We ran r2SCAN on KScP2S6 in Fdd2 and found that its r2SCAN gap without SOC is 2.98 eV.
When RbCd(SO4)2 in P-3 is calculated with HSE06, the calculated E_g is 0.00 eV.
We ran r2SCAN on Sc6As3P2Te in #12 and found that its volume-normalized absorption cross section of a small nanosphere in water (400–700 nm) is 11 μm²/μm³ and its volume-normalized absorption cross section of a small nanosphere in water (700–1350 nm) is 4.6 μm²/μm³.
We ran r²SCAN+U shifted to the HSE06 gap on SnWF6 in #15 and found that its calculated blueshift of the absorption onset from the bandgap is 1.63 eV, its direct-transition absorption onset at α = 10 × 10⁴ cm⁻¹ is 3.96 eV, its α_direct at λ = 589 nm is 0.21 per μm and its limiting efficiency of a 0.5-micrometre-thick solar cell based on the direct absorption spectrum is 4.0 %.
When Cs2CoF4 in I4/mmm is calculated with r²SCAN+U, the calculated E_g is 3.87 eV.
When HfZrCu2Ge4 in #99 is calculated with r2SCAN, the shear modulus is 78.5 GPa, the tensile modulus is 196 GPa, the Poisson's ratio (μ) is 0.25, the D_calc is 8.74 g/cm³, the incompressibility K is 128 GPa and the elastic anisotropy (universal index) is 0.31.
We ran HSEsol on Fe2Pd3Au in #123 and found that its magnetic moment per atom is 1.28 Bohr magnetons per atom.
When ZnGaSnAs3 in #20 is calculated with HSE06, the magnetic moment per atom is 0.00 Bohr magnetons per atom.
When Ta6WFe5 in Cmmm is calculated with r2SCAN, the ω_p is 3.61 eV, the root-mean-square Fermi velocity is 3.36 ×10⁵ m/s, the ρλ is 14.2 ×10⁻¹⁶ Ω m², the min. plasma freq. is 3.46 eV, the highest plasma frequency ω_p in any direction is 3.73 eV and the best-axis ρλ is 13.6 ×10⁻¹⁶ Ω m².
When an InAlAs (18.75% In)/InAlP (68.75% In) heterostructure on a (001) InP substrate is calculated with HSE06 + spin-orbit coupling, the CBO (second layer relative to the first layer) is -0.072 eV, the VBO (first layer relative to the second layer) is 0.153 eV, the calculated bandgap of the first layer is 1.753 eV and the calculated bandgap of the second layer is 1.835 eV.
When Hf2O in #164 is calculated with r2SCAN, the electron-phonon resistivity at 300 K is 22.4 μΩ·cm.
We ran r2SCAN on La3AgO6 in P2/m and found that its hole mass along the b-axis is 1.8 mₑ, its hole effective mass at 22° from [10−1] is 2.0 mₑ and its hole effective mass at 9° from [101] is 5.5 mₑ.
When Nb3BrCl7 in #8 is calculated with r²SCAN+rVV10, the ΔH_f is -1.58 eV atom⁻¹.
When SrTiF6 in R-3 is calculated with HSE06, the calculated E_g^dir is 7.30 eV and the calculated electronic band gap E_g with SOC included is 7.24 eV.
We ran r2SCAN on Mg3Rh2In in #65 and found that its hyperbolic bandwidth is 0.00 eV and its average interband ε₂ between 800 and 2500 nm is 30.
We ran r2SCAN on Y2PtGe2 in #12 (remark: metallic, and in good metals electrons carry most of the heat) and found that its bulk-to-shear modulus ratio is 1.87, its speed of longitudinal sound waves is 4.62 km/s, its transverse sound velocity is 2.58 km/s, its average elastic wave velocity v_m is 2.88 km/s, its characteristic Debye temperature Θ is 311 K and its κ_min is 0.72 W/m·K.
We ran HSE06 + spin-orbit coupling on TeSe2 in #166 and found that its S (undoped, τ ∝ 1/DOS, 300 K) is -380 μV K⁻¹, its S (undoped, τ ∝ 1/DOS, 600 K) is -173 μV K⁻¹ and its S (undoped, τ ∝ 1/DOS, 900 K) is -110 μV K⁻¹.
When NiSnAs in #31 is calculated with r2SCAN, the electric field gradient V_zz at As is -9.72 ×10²¹ V/m², the As-site field-gradient asymmetry parameter is 0.10, the magnitude of the As quadrupole coupling constant is 73.1 MHz and the highest NQR transition frequency for As is 36.6 MHz.
When Ti6RhPd in #200 is calculated with MACE-MPA-0 (machine-learned potential), the ΔH_f is -0.39 eV atom⁻¹.
When the point defect Co_Mo in 2H-molybdenum(IV) sulfide in #194 is calculated with r²SCAN+rVV10 with HSE06 band edges, the transition level ε(1+/0) measured from the VBM is 0.06 eV, the transition level ε(1+/0) measured down from the CBM is 1.42 eV, the transition level ε(0/1−) measured from the VBM is 0.67 eV, the transition level ε(0/1−) measured down from the CBM is 0.80 eV, the transition level ε(1−/2−) measured from the VBM is 1.00 eV and the transition level ε(1−/2−) measured down from the CBM is 0.47 eV.
We ran r2SCAN on Ni7PtCu in #42 and found that its D_calc is 10.96 g/cm³, its mean nearest-neighbor separation is 2.446 angstrom, its unit-cell edge length a is 3.560 angstrom, its b lattice parameter is 10.71 angstrom, its cell length c is 10.64 angstrom and its average distance from Ni to its 12 nearest neighbors is 2.509 angstrom.
When Ni on Ti's site in TiO2(B) in C2/m (site 4i at 0.1 0 0.21) is calculated with r²SCAN with HSE06 band edges, the transition level ε(0/1−) measured from the VBM is 1.84 eV, the transition level ε(0/1−) measured down from the CBM is 2.54 eV, the transition level ε(1−/2−) measured from the VBM is 2.09 eV and the transition level ε(1−/2−) measured down from the CBM is 2.29 eV.
We ran r2SCAN on Ag2Zn3 in #71 and found that its absorptive part of the interband relative permittivity at 0.5 eV is 93, its absorptive part of the interband relative permittivity at 0.75 eV is 49, its absorptive part of the interband relative permittivity at 1 eV is 32, its absorptive part of the interband relative permittivity at 1.25 eV is 15, its absorptive part of the interband relative permittivity at 1.5 eV is 9.4 and its absorptive part of the interband relative permittivity at 2 eV is 12.
We ran HSE06 on ordered Mg0.2Zn0.8Se in #156 and found that its calculated E_g is 2.57 eV.
We ran r²SCAN with HSE06's shift on melt-quenched amorphous B59N41 (3.317 g/cm3) (remark: a learned potential made the glass; this method failed a lab check: refractive index) and found that its refractive index at 633 nm is 2.692.
When La3SiN4F(010) in #62 (terminated by La over N) is calculated with r2SCAN, the surface energy is 0.92 J m⁻².
When LaPdPb in #189 is calculated with r2SCAN, the ε_1 at 633 nm is 0.17 and the imaginary part of the dielectric function at 633 nm is 20.
When Sr4Bi2O in #11 is calculated with r²SCAN+rVV10, the E above hull is 85 meV/atom, the energy of cohesion is 3.90 eV atom⁻¹, the D_calc is 5.49 g/cm³ and the E_form (SOC) is -1.639 eV atom⁻¹.
We ran r2SCAN on Sr2NiN2 in #139 (calculated at 300 K) and found that its lattice thermal conductivity κ_L is 9.3 W/m·K, its monoisotopic lattice thermal conductivity is 9.5 W/m·K, its polycrystalline lattice thermal conductivity (100 nm grain size) is 6.4 W/m·K, its phonon thermal diffusivity D_ph is 4.8 mm²/s, its isochoric volumetric heat capacity is 1.95 MJ/(m³ K) and its mode-heat-capacity-weighted average anharmonic linewidth as a percentage of frequency is 1.8.
When conduction electrons in dicalcium germanide (Ca2Ge) in #62 is calculated with HSE06 + spin-orbit coupling, the highest power factor normalised by the relaxation time at 300 K with a Seebeck coefficient of magnitude no less than 100 microvolts per K is 4.4 ×10¹⁰ W/(m K² s).
We ran r2SCAN on the amorphous B0.7Dy0.3O1.5/4H-SiC interface (remark: a learned potential made the glass) and found that its volumetric mass density of the gate dielectric is 4.160 g/cm³ and its optical permittivity of the dielectric is 2.632.
We ran HSE06 on Zn2AlO2N(010) in #36 (terminated by AlN over Zn2O2, from the bulk band edges) and found that its surface EA is 3.57 eV.